- Sb2AsS2 in C2/m, (100) surface, ending in Sb over S and AsS: r²SCAN+rVV10 tensile surface stress τ averaged over in-plane directions -0.1 N/m
- HgI2Cl in P1: r²SCAN+rVV10 me* (DOS) 2.6 mₑ, effective density of states for electrons at T = 300 K 1.1e+20 per cm³, gap to the next-higher conduction band 0.58 eV, valence-band hole effective mass 2.4 mₑ, density-of-states mass md* for holes 4.9 mₑ, NV (300 K) 2.7e+20 per cm³
- rhombohedral AlBAs2 in R3m, (0001) in-plane biaxial strain of -2%: DFT-PBEsol lowest zone-center optical phonon frequency (negative if imaginary) 82.70 cm⁻¹
- amorphous HfO2, point defect Na_i, site average, Fermi energy at the valence-band edge, relative to body-centred cubic sodium: DFT-r2SCAN (remark: the same calculation in HSE06 failed its lab check; a learned potential made the glass) formation energy in charge state +1 -3.07 eV, formation energy in charge state 0 0.88 eV
- orthorhombic Sc3ZrP4 in Cmmm: DFT-r2SCAN Vzz at the Zr nucleus 0.72 ×10²¹ V/m², Zr quadrupolar asymmetry parameter ηQ 0.37, magnitude of CQ(Zr) 3.05 MHz, maximum zirconium nuclear quadrupole resonance (NQR) frequency 0.893 MHz
- monoclinic C3H8O6P2Zn in P21/c: r²SCAN+rVV10 zinc 3d occupation number per atom 9.9, mean energy of the filled zinc 3d states measured from the valence band edge -3.52 eV, hydrogen 1s occupation number per atom 0.6, mean energy of the filled hydrogen 1s states measured from the valence band edge -4.72 eV, carbon 2p occupation number per atom 3.3, mean energy of the filled carbon 2p states measured from the valence band edge -3.64 eV
- AgSnGaF6 in P312, -2% biaxial strain in the (11-20) plane: DFT (LDA) calculated Eg^dir 2.240 eV
- tetragonal SrRh4Si3 in P4/mmm: DFT-r2SCAN cell volume per atom 16.6 Å³ per atom
- tetragonal Ca3Cu2O4Br2 in I4/mmm: r²SCAN+rVV10 net spin moment 0.00 Bohr magnetons per atom
- orthorhombic BiIn2RuO8 in Cmmm: DFT-r2SCAN (remark: may be too low, without LO-TO splitting) frequency of the highest phonon mode 742 cm⁻¹
- orthorhombic SiC in I212121, under an applied pressure of 15 GPa: DFT-PBEsol lowest zone-center optical phonon frequency (negative if imaginary) 202.9 cm⁻¹
- tetragonal LiPbBi in P4/nmm: DFT-PBEsol cell volume per atom 26.3 Å³ per atom
- trigonal HfTi2Te6 in P-31m: r²SCAN+rVV10 first-neighbor distance r(Ti–Te) 2.78 Å, first-neighbor distance r(Hf–Te) 2.85 Å
- Cs2SnS2 in P21/c: r²SCAN+rVV10 average QTAIM charge of Cs 0.78 e, average QTAIM charge of Sn 0.81 e, average QTAIM charge of S -1.19 e
- triclinic SrLa5F17 in P1: DFT-r2SCAN calculated minimum direct band gap 6.97 eV
- rock-salt YSe in Fm-3m, (110) surface, ending in YSe over YSe: DFT-r2SCAN WF 2.82 eV
- Ca2AsI(10-14)/MgF2(100): r²SCAN+rVV10 ideal work of separation (W_sep) 0.86 J/m², minimum atom–atom distance between film and substrate 2.28 Å, dipole potential step across the interface -0.98 eV
- D0a MoNi3: DFT-r2SCAN (remark: metallic, and in good metals electrons carry most of the heat) electronic heat conductivity λe at 300 K by the Wiedemann–Franz–Lorenz law 34 W/(m·K), Pugh's ratio B/G 2.62, speed of longitudinal sound waves 6.28 km s⁻¹, transverse elastic wave velocity vt 3.16 km s⁻¹, mean sound velocity vm 3.54 km s⁻¹, θD 467 K, κL,min 1.4 W/(m·K)
- cubic GaP, Mg_Ga-V_Ga pair: DFT-HSE06 (remark: Mg_Ga–v_Ga can rearrange into a lower defect; v_Ga can rearrange into a lower defect) complex binding energy (Fermi level in the middle of the gap, energy cost of separating the pair) -0.10 eV, complex binding energy (Fermi level at the conduction band minimum, energy cost of separating the pair) -0.94 eV
- cubic EuTiF6 in Fm-3m: DFT-r2SCAN Vzz at the Eu nucleus 0.00 ×10²¹ V/m², Vzz at the Ti nucleus 0.00 ×10²¹ V/m², Vzz at the F nucleus 5.84 ×10²¹ V/m², F quadrupolar asymmetry parameter ηQ 0.00
- β-Al2TiO5 in Cmcm, under uniaxial strain of +2.4% in the [010] direction, other dimensions fixed: DFT-PBEsol E(ε) − E(0) 5.913 meV atom⁻¹, stress along the uniaxial loading direction (positive for tension) 7.652 GPa
- KHBr in C2/m: r²SCAN+rVV10 electron effective mass in a direction tilted 11 degrees from the a axis 0.54 mₑ, electron effective mass along b 0.82 mₑ, me* (11° from c*) 6.5 mₑ
- triclinic C8H10INO in P-1: r²SCAN+D3(BJ)-ATM average electron effective mass 3.25 mₑ
- ScAl3(100)/PbBr2(001): r²SCAN+rVV10 (remark: this method failed a lab check: work of separation) ideal work of separation (W_sep) 0.77 J/m²
- cubic PoO2 in Fm-3m: DFT-r2SCAN net spin moment 0.00 Bohr magnetons per atom
- hexagonal Zr3IrAu2Al3 in P-62m: DFT-r2SCAN zirconium 4d occupation number per atom 3.0, normalized first moment of the occupied Zr 4d projected density of states about EF -2.20 eV, iridium 5d occupation number per atom 8.0, normalized first moment of the occupied Ir 5d projected density of states about EF -3.30 eV, gold 5d occupation number per atom 9.4, normalized first moment of the occupied Au 5d projected density of states about EF -5.63 eV
- orthorhombic BaAgScS3 in Pnma, point defect Sc_Ba: r²SCAN with HSE06 band edges (remark: further charges may be stable) (+/0) level relative to the valence band maximum 1.62 eV, (+/0) level's depth below the conduction band minimum 0.26 eV
- double perovskite Ba2ErRuO6: DFT-r2SCAN shear modulus 89.6 GPa, modulus of elasticity 225 GPa, Poisson's coefficient ν 0.26, ρ_calc 7.39 g cm⁻³, B 154 GPa, universal anisotropy index A^U 0.27
- orthorhombic IrCd2Sn2 in Aea2, superlattice with a 1 + 1 repeat: DFT-HSE06 (remark: doubtful: it includes the strain energy of another functional's geometry) E_f -0.02 eV per atom
- rhombohedral Hf3ON3Cl in R-3m: DFT-r2SCAN net spin moment 0.00 Bohr magnetons per atom
- hexagonal Sr2CuZn2P3 in P63/mmc: DFT-r2SCAN ρ_calc 4.68 g cm⁻³, energy above the lowest-energy combination of other phases -2 meV atom⁻¹, cohesive energy 3.46 eV per atom
- orthorhombic Ti6InBi in Amm2, point defect V_Ti^{0} (site 4 of 4), 32 atoms per supercell: DFT-PBEsol (remark: doubtful: the average over energy may be far from the value at the Fermi level itself, and can even change the other way) DOS near EF (about ±0.4 eV) 1.271 states/eV per atom